First-principles data

| Compound | Space group | System | Method | Remark | Result |
|---|---|---|---|---|---|
| Sr7Sn(BO3)6 | R-3 | - | r²SCAN | - | tin electric field gradient (Vzz) 3.62 ×10²¹ V/m²; (Vxx − Vyy)/Vzz at the Sn site 0.00; boron electric field gradient (Vzz) 2.64 ×10²¹ V/m²; (Vxx − Vyy)/Vzz at the B site 0.36; B quadrupolar coupling magnitude 2.59 MHz; highest pure quadrupole resonance frequency of boron 1.32 MHz |
| Cu2InGaTe4 | I-4 | +2.25% biaxial strain in the (110) plane, other dimensions held | r²SCAN | - | lowest Γ-point phonon frequency excluding acoustic modes (imaginary reported as negative) 57.13 1/cm |
| FeCuZn4 | Cmmm | - | r²SCAN | - | iron electric field gradient (Vzz) 2.51 ×10²¹ V/m²; (Vxx − Vyy)/Vzz at the Fe site 0.30; copper electric field gradient (Vzz) 2.67 ×10²¹ V/m²; (Vxx − Vyy)/Vzz at the Cu site 0.27; Cu quadrupolar coupling magnitude 14.2 MHz; highest pure quadrupole resonance frequency of copper 7.18 MHz |
| cubic Cs2AgBiBr6 | - | - | r²SCAN | - | enthalpy of formation -1.3 eV per atom |
| brackebuschite (Pb2MnV2O8(OH)) | - | - | r2SCAN+U | - | enthalpy of formation -2.0 eV per atom |
| U(PO4)Cl | Cmcm | - | r2SCAN+U | - | magnitude of the U spin magnetic moment with spin-orbit coupling 1.58 μ_B; net spin magnetic moment including spin–orbit interaction 1.89 μB per formula unit |
| Mo2NiGa | F-43m | on the lattice of Fe2NiGa | PBEsol+DMFT | - | largest long-lived d-shell local moment in the paramagnetic state 0.136 μ_B; maximum instantaneous local moment of a d shell 1.687 μ_B; quasiparticle mass renormalisation 1.221 |
| Mg2NbPd9 | P4/mmm | - | r²SCAN | - | CIELAB lightness L* 84; CIE a* -2; CIELAB yellow-blue coordinate b* 7; metric chroma C*ab 8 |
| Zr6O | Pnma | - | r²SCAN | - | ħω_p 2.39 eV; Fermi velocity vF (rms) 2.39 ×10⁵ m/s; bulk resistivity × electron mean free path 21.9 ×10⁻¹⁶ Ω m²; smallest principal plasma frequency 2.04 eV; plasma frequency along the direction where it is highest 2.93 eV; figure of merit ρλ along the optimal transport axis 14.7 ×10⁻¹⁶ Ω m² |
| SrYAgSe3 | Cmcm | - | LDA | doubtful: it includes the strain energy of another functional's geometry | enthalpy of formation -1.5 eV per atom |
| Tl2SnAs2S6 | P-3 | - | r2SCAN+rVV10 | - | electron effective mass m* 0.39 m_0 |
| BaFe(AsO4)2 | C2 | - | r2SCAN+U | - | E_hull 141 meV atom⁻¹; mass density 4.63 g/cm^3 |
| ordered Sn0.5Ge0.5Se | Pmc2_1 | - | HSE06, with r2SCAN's spin-orbit correction | - | theoretical bandgap of the PV cell absorber 1.01 eV |
| TaRuSi | Pnma | - | r²SCAN | - | elastic modulus c44 131 GPa; elastic modulus c55 132 GPa; elastic modulus c66 126 GPa |
| PtTeS | P3m1 | - | r2SCAN+rVV10 | - | ρ × λ (worst axis) 40.0 ×10⁻¹⁶ Ω m² |
| GeV(BO3)2 | R-3 | - | r2SCAN+U | - | enthalpy of formation -2.4 eV per atom |